DFT results

We ran r²SCAN on MoFeP (space group Pnma) and found that its formation energy is -0.46 eV per atom.
We ran r2SCAN shifted to the HSE06 gap on Ba3Y2Cu2PtO10 (space group C2/m) and found that its onset of direct absorption at 1 per μm is 3.55 eV, its theoretical onset above band gap is 0.07 eV, its onset of direct absorption at 10 per μm is 3.57 eV, its direct absorption at 589 nm is 0.00 per μm and its efficiency of an ideal solar cell 0.5 μm thick by direct absorption is 0.9 %.
We ran r²SCAN on Ba3CaZn8 (space group P3m1) and found that its interband ε2 (0.5 eV) is 67, its interband ε2 (0.75 eV) is 47, its interband ε2 (1 eV) is 48, its interband ε2 (1.25 eV) is 35, its interband ε2 (1.5 eV) is 24 and its interband ε2 (2 eV) is 21.
When Fe2RhPt (space group P4/mmm) is calculated with r²SCAN, the magnetic moment is 0.00 μB per atom.
We ran r2SCAN+U on Rb4NpF10 (space group I4/m) and found that its mean Bader basin volume (Rb) is 25.8 Å³, its mean Bader basin volume (Np) is 13.5 Å³ and its mean Bader basin volume (F) is 16.2 Å³.
We ran r²SCAN on LiNp5S8 (space group P1) and found that its hole mass (at 22° from [10−1]) is 4.6 m_e, its hole mass (at 20° from the normal to the ac plane) is 9.0 m_e and its hole mass (at 14° from [101]) is 10 m_e.
When ScZr6N8 (space group Fm-3m) (compare: mixture) is calculated with DFT-LDA, the volume in LDA is 11.99 Å³ per atom and the formation energy in LDA is -2.045 eV per atom.
We ran r2SCAN + spin-orbit coupling on FrBiPo2 (space group R-3m) and found that its r2SCAN gap with the coupling is 0.00 eV.
When pyrochlore ytterbium dititanate is calculated with r2SCAN+D4, the elastic constant C33 is 371 GPa, the elastic constant C44 is 105 GPa and the elastic constant C66 is 105 GPa.
We ran r²SCAN on P on Si's site in HfSiO4 (space group I41/amd) and found that its transition level above valence band (+1/-1) is 4.87 eV.
We ran HSE06 + spin-orbit coupling on conduction electrons in potassium yttrium diphosphate (KYP2O7) (space group Cmcm) and found that its highest power factor over relaxation time (300 K) is 3.0 ×10¹⁰ W/(m K² s) and its highest power factor over relaxation time (900 K) is 15 ×10¹⁰ W/(m K² s).
When F_Te in LaGaTe2 (space group P21/m) (site 2e at 0.7 0.25 0.42) is calculated with r2SCAN+rVV10 with HSE06 band edges (remark: further charges may be stable), the emission width at 300 K (hole capture at charge -1) is 0.24 eV.
We ran MACE-MPA-0 (machine-learned potential) on Ru7Rh2Ni (space group P3m1) and found that its shear modulus (Hill average) is 171.6 GPa, its Young's modulus (Hill average) is 434.4 GPa, its elastic constant C11 is 596.1 GPa, its elastic constant C12 is 194.9 GPa, its elastic constant C13 is 173.0 GPa and its elastic constant C33 is 520.7 GPa.
We ran r²SCAN on Ti4RhGa3 (space group P4/mmm) and found that its electrons per atom (filled shells, Ga 4p) is 2.4 and its band centre from the Fermi level (filled shells, Ga 4p) is -3.27 eV.
When conduction electrons in MgCd2O3 (space group Cmc21) is calculated with r2SCAN + spin-orbit coupling, the Seebeck coefficient at 900 K (doping 1e+18 per cm³) is -456 μV/K, the Seebeck coefficient at 900 K (doping 1e+19 per cm³) is -264 μV/K and the Seebeck coefficient at 900 K (doping 1e+20 per cm³) is -104 μV/K.
When Zr2Ni3Al5 (space group Cmc21) is calculated with r²SCAN, the states at the Fermi level is 0.40 per eV per atom.
We ran r2SCAN with HSE06 band edges on V_Se in ordered ZnSe0.75S0.25 (space group R3m) (site 3a at 0 0 0.81) (remark: further charges may be stable) and found that its zero phonon line (electron capture at charge +1) is 1.67 eV, its mean phonon energy (electron capture at charge +1) is 12 meV and its classical barrier to nonradiative capture (electron capture at charge +1) is 0.03 eV.
We ran r²SCAN on TiPt5P (space group P4/mmm) and found that its elastic constant (C11) is 318 GPa, its elastic constant (C12) is 230 GPa, its elastic constant (C13) is 183 GPa, its elastic constant (C33) is 335 GPa, its elastic constant (C44) is 58.8 GPa and its elastic constant (C66) is 122 GPa.
When ordered SrIn0.75Ga0.25 (space group Pmm2) is calculated with r²SCAN, the mean Bader basin volume (Sr) is 23.4 Å³, the mean Bader basin volume (In) is 46.2 Å³ and the mean Bader basin volume (Ga) is 42.0 Å³.
We ran r2SCAN+rVV10 on monoclinic HfZrO4(001) [ferroelectric hafnia (100)] on cubic TbN(100) and found that its work of separation is 1.74 J/m², its shortest distance across is 2.25 Å and its interface dipole is 2.27 eV.
We ran HSE on YAuOSe (space group Cmme) and found that its lowest optical phonon at the zone centre (negative if imaginary) is 33.23 cm⁻¹.
When Na2AgRhCl6 (space group R3) is calculated with HSE, the theoretical band gap is 3.52 eV.
We ran r2SCAN+rVV10 shifted to the HSE06 gap on TlPbYCl6 (space group P-31c) and found that its onset of direct absorption at 1 per μm is 5.02 eV, its theoretical onset above band gap is 0.04 eV, its onset of direct absorption at 10 per μm is 5.42 eV, its direct absorption at 589 nm is 0.00 per μm and its efficiency of an ideal solar cell 0.5 μm thick by direct absorption is 0.0 %.
We ran DFT-LDA on CaInCl3 (space group Cmcm) and found that its lowest optical phonon at the zone centre (negative if imaginary) is 35.22 cm⁻¹.
When Y2HfO5 (space group Pnma) is calculated with r²SCAN, the energy above hull is 33 meV/atom, the cohesive energy is 7.44 eV/atom, the density is 6.61 g/cm³ and the formation energy with spin-orbit coupling is -3.841 eV/atom.
We ran r2SCAN+rVV10 on the Mo(110)–La2SiO5(−101) interface and found that its spacing is 1.71 Å.
We ran r²SCAN on LaIn4AgS8 (space group R3m) and found that its lowest optical phonon at the zone centre (negative if imaginary) is 31.27 cm⁻¹.
We ran r²SCAN on β-sodium metaaluminate and found that its isochoric specific heat at 298 K is 0.873 J/(g K).
We ran r2SCAN+rVV10 on tetragonal AgGaSe2(101) on cubic InP(110) and found that its work of separation is 0.648 J/m², its shortest distance across is 2.40 Å and its interface dipole is 0.198 eV.
We ran r²SCAN on Ba4Ca3 (space group I4/mmm) and found that its shear modulus is 7.5 GPa, its Young's modulus is 18.5 GPa, its Poisson ratio is 0.23, its density is 2.80 g/cm³, its hydrostatic bulk modulus is 11.6 GPa and its universal anisotropy index is 1.2.
When MgMn3Ni4 (space group Im-3m) is calculated with r²SCAN, the largest atomic moment is 3.74 μB, the magnetisation is 1.68 T, the size of the spin polarisation at Fermi level is 1 % and the lead of parallel spins over the best other order is 102 meV per magnetic atom.
We ran r²SCAN on Ca2BiZnO5 (space group Cmc21) and found that its nearest neighbours (Zn–O) is 1.95 Å, its nearest neighbours (Bi–O) is 2.18 Å and its nearest neighbours (Ca–O) is 2.31 Å.